Formula	Symmetry	System	Method	Result
RuPrO3	Pnma	-	r2SCAN, quasi-harmonic to first order, at constant pressure, with the electrons' part, if any	heat capacity at constant pressure at 300 K by r2SCAN 102.5 J/(mol K)
Ti6PdSn2	P-62m	-	DFT-r2SCAN	energy above hull 63 meV/atom; cohesive energy 4.65 eV/atom; states at Fermi level 0.65 per eV per atom; unenhanced Sommerfeld coefficient 13.68 mJ/(mol K²); density 6.39 g/cm³; formation energy with spin-orbit coupling -0.348 eV/atom
OsAsSe	P2_1/c	-	r2SCAN, harmonic, at constant volume	harmonic heat capacity at 298 K by r2SCAN 68.7 J/(mol K)
Sn3V2S10	C2/m	-	PBEsol+DMFT	electronic heat capacity coefficient γ 18.78 mJ/(mol K²)
LaY2ZrN4	P2/m	-	DFT-r2SCAN	energy above hull 89 meV/atom; cohesive energy 6.40 eV/atom; states at Fermi level 0.16 per eV per atom; unenhanced Sommerfeld coefficient 3.04 mJ/(mol K²); density 6.51 g/cm³
Ca3Li4O5	R-3m	-	r2SCAN, harmonic, at constant volume	harmonic heat capacity at 298 K by r2SCAN 232 J/(mol K)
AlGaSc6	Pm-3	-	DFT-r2SCAN	energy above hull 98 meV/atom; cohesive energy 4.08 eV/atom; states at Fermi level 0.88 per eV per atom; unenhanced Sommerfeld coefficient 16.64 mJ/(mol K²); density 3.55 g/cm³
PtNi7	P-6m2	-2.4% biaxial strain in the (0001) plane	PBEsol+DMFT	electronic heat capacity coefficient γ 137.12 mJ/(mol K²)